r2SCAN+rVV10 gives Ba3Sn2As4 in P2_1/c, No. 14 a net magnetic moment of 0.00 μB per formula unit. r²SCAN gives Y2ZrN3 in P-3m1, No. 164 a net magnetic moment of 0.00 μB per formula unit. optB88-vdW gives Pt8Ni in I4/mmm, No. 139 (remark: doubtful) a net magnetic moment of 2.03 μB per formula unit. PBEsol predicts that SrMo2O4 in I4_1/amd, No. 141 has a net magnetic moment of 0.00 μB per formula unit. r2SCAN+rVV10 gives ZrSeCl in Pmmn a net magnetic moment of 0.00 μB per formula unit. r²SCAN gives ZnTa2N4 in Pmn2_1, No. 31 a net magnetic moment of 0.00 μB per formula unit. PBE gives Ag2GeTe2 in P-3m1, No. 164 a net magnetic moment of 0.00 μB per formula unit. r²SCAN gives TaPtSi in P-62m, No. 189 a net magnetic moment of 0.00 μB per formula unit. r²SCAN predicts that Lu12Co5Pd2 in Imm2, No. 44 has a net magnetic moment of 0.40 μB per formula unit. r²SCAN gives Sc5SbS4 in Immm, No. 71 a net magnetic moment of 0.00 μB per formula unit. r2SCAN+rVV10 predicts that TiSeF8 in Immm has a net magnetic moment of 0.00 μB per formula unit. r²SCAN predicts that KNi4Ge3 in P4/mmm, No. 123 has a net magnetic moment of 0.00 μB per formula unit. r2SCAN+D4 gives ScI2 in P-3m1, No. 164 (remark: the magnetic order is undecided) a net magnetic moment of 1.00 μB per formula unit. r2SCAN-L gives CeHI2 in P6_3/mmc, No. 194 (remark: another spin order may be lower) a net magnetic moment of 1.0 μB per formula unit. r²SCAN predicts that TiSnO4 in P-42_1m, No. 113 has a net magnetic moment of 0.00 μB per formula unit. PBE gives MnCl3 in Fddd, No. 70 a net magnetic moment of 0.00 μB per formula unit. r2SCAN+rVV10 gives MnP-type PdSn a net magnetic moment of 0.00 μB per formula unit. r2SCAN+rVV10 gives Zr3Cu3O in Fd-3m a net magnetic moment of 0.00 μB per formula unit. r²SCAN gives Rb17Gd5O16 in P21/m (remark: the magnetic order is undecided) a net magnetic moment of 0.00 μB per formula unit. r2SCAN+rVV10 gives post-perovskite CaPtO3 a net magnetic moment of 0.00 μB per formula unit. PBE predicts that La2Ir3Al in R-3m, No. 166 has a net magnetic moment of 0.00 μB per formula unit. r²SCAN gives SrCa(TeO3)2 in P1 a net magnetic moment of 0.00 μB per formula unit. HSE06 predicts that BaV2O6 in C222, No. 21 has a net magnetic moment of 0.00 μB per formula unit. r²SCAN predicts that MnFe4 in Fmmm, No. 69 has a net magnetic moment of 0.00 μB per formula unit. r2SCAN+U gives PbVO3 in Pnma, No. 62 a net magnetic moment of 0.00 μB per formula unit. r²SCAN predicts that ScNbFe4 in F-43m, No. 216 has a net magnetic moment of 7.13 μB per formula unit. HSE06 predicts that Ti2MnVPt4 in Cmmm (remark: another spin order may be lower) has a net magnetic moment of 6.83 μB per formula unit. HSE12 gives Co6CuAg in Pmm2, No. 25 (remark: another spin order may be lower) a net magnetic moment of 12.63 μB per formula unit. r2SCAN+rVV10 gives CsAu4InS4 in P42/nmc a net magnetic moment of 0.00 μB per formula unit. r²SCAN gives Li3TbBi2 in P-3m1 (remark: 4f moments left out) a net magnetic moment of 0.00 μB per formula unit. HSE12s gives rhombohedral LaFeO3 in R-3c (remark: other calculations of this phase find no net moment) a net magnetic moment of 5.0 μB per formula unit. r²SCAN predicts that TiTa2Nb in F-43m, No. 216 has a net magnetic moment of 1.25 μB per formula unit.